DFT results

r2SCAN with HSE06 band edges run on Sr3Ta6Si4O26 [P-62m], lithium substitutional on strontium, Δμ at the growth limit of lowest defect ΔHf (remark: further charges may be stable) finished: charge-state -1 formation energy (EF at the VB maximum) = 3.07 eV
r2SCAN+U run on CaCrP2O7 [P-1] finished: mean Cr spin moment together with the spin it induces in its surroundings = 4 μB
DFT (r2SCAN) run on y-Y2Si2O7 (remark: without LO-TO splitting) finished: highest Γ-point phonon frequency = 1051 cm-1
DFT (r2SCAN) run on LiH2AsO4 [Pna2_1] finished: energy separation between the two highest valence bands = 0.00 eV